First-principles data

| Formula | Space group | Theory | Result |
|---|---|---|---|
| orthorhombic TiHf$_{3}$O$_{8}$ | No. 25 | DFT (PBE) | unit cell volume 132.4 Å³; number of formula units Z 1 |
| tetragonal CuRa$_{2}$PoO$_{6}$ | No. 139 | r2SCAN meta-GGA | conventional cell volume 300.2 Å³; number of atoms in the cell 20 |
| trigonal ordered Na$_{0.5}$Li$_{0.5}$AlS$_{2}$ | No. 156 | DFT (PBE) | unit cell volume (8 atoms) 176.5 Å³ |
| ScSbS2 | C2/c | PET-OMAD-S (machine-learned potential) | volume of the unit cell (Z = 4) 367.0 Å³ |
| rhombohedral MnV$_{3}$Ta$_{2}$ | No. 166 | r2SCAN meta-GGA | unit cell volume (hexagonal axes) 259.5 Å³; number of atoms in the cell 18 |
| trigonal divanadium carbide | No. 164 | TPSS | unit cell volume (Z = 1) 32.27 Å³ |
| Y3IrAu2In3 | P-62m | DFT (PBEsol) | cell volume V 195.3 Å³; number of formula units Z 1 |
| tetragonal In$_{4}$HgPd | No. 123 | r2SCAN meta-GGA | volume of the conventional unit cell 145.8 Å³; number of atoms in the cell 6 |
| hexagonal rubidium manganese trichloride | No. 182 | r2SCAN+U | volume of the conventional unit cell 327.9 Å³; number of atoms in the cell 10 |
| Sr2ZnSn2OS6 | P-421m | MS2 | cell volume V 599.3 Å³; number of formula units Z 2 |
| tetragonal IrRhO$_{4}$ | No. 109 | r2SCAN meta-GGA | unit cell volume 251.8 Å³; number of atoms in the cell 24 |
| orthorhombic RuCuO$_{4}$ | No. 30 | r2SCAN+rVV10 | volume of the unit cell 118.6 Å³; number of formula units Z 2; volume per atom 9.880 Å³ |
| monoclinic Ag$_{4}$Cl$_{2}$IBr | No. 5 | r2SCAN meta-GGA | volume of the unit cell 474.3 Å³; number of formula units Z 2 |
| monoclinic PtRu$_{2}$Ta | No. 12 | MACE-MPA-0 (machine-learned potential) | unit cell volume (8 atoms) 121.3 Å³; volume per atom 15.17 Å³ |
| tetragonal Pd$_{3}$Pt$_{2}$ | No. 139 | OFR2 | unit cell volume (10 atoms) 147.8 Å³ |
| SrCaO2 | P4/mmm | TPSS | cell volume V (4 atoms) 63.13 Å³ |
| rhombohedral Hf$_{4}$ScN$_{5}$ | No. 166 | r2SCAN+rVV10 | unit-cell volume (hexagonal axes, Z = 3) 343.8 Å³ |
| trigonal MoTa$_{2}$Se$_{2}$Te$_{4}$ | No. 156 | r2SCAN+rVV10 | unit cell volume (9 atoms) 232.7 Å³ |
| rhombohedral CdPb$_{4}$Se$_{2}$Te$_{3}$ | No. 160 | MACE-MPA-0 (machine-learned potential) | volume of the conventional unit cell (hexagonal axes) 955.1 Å³; number of atoms in the cell 30 |
| cubic SnBa | No. 221 | r2SCAN meta-GGA | unit cell volume (2 atoms) 76.32 Å³; volume per atom 38.16 Å³ |
| rhombohedral Sn$_{4}$CaTe$_{5}$ | No. 166 | r2SCAN+rVV10 | unit cell volume (hexagonal axes) 960.6 Å³; number of atoms in the cell 30 |
| tetragonal ordered Cs$_{0.5}$Rb$_{0.5}$CuHfN$_{2}$ | No. 121 | PET-OMAD-S (machine-learned potential) | conventional cell volume (20 atoms) 369.2 Å³ |
| trigonal Zn$_{6}$S$_{5}$Se | No. 156 | Stillinger-Weber (force field) | volume of the unit cell (Z = 1) 243.9 Å³; volume per atom 20.32 Å³ |
| Ga2BN2As | Imm2 | HSE06 hybrid DFT | unit cell volume 145.4 Å³; number of formula units Z 2 |